At the DFT-PBEsol level, Y<sub>2</sub>O<sub>2</sub>Te (yttrium oxytelluride) (I4/mmm) (at 5 GPa) shows a change in volume of -5.118 %.

According to r2SCAN+rVV10, MoSn2S2Se4 (P3m1) (at 4.5 GPa) has a change in volume of -9.072 %.

According to DFT-r2SCAN, RuSc<sub>6</sub>Se<sub>2</sub> (P-62m) (at 3 GPa) has a change in volume of -3.356 %.

At the DFT-r2SCAN level, Cd<sub>5</sub>S<sub>3</sub>SeTe (R3m) (at 4 GPa) shows a change in volume of -4.807 %.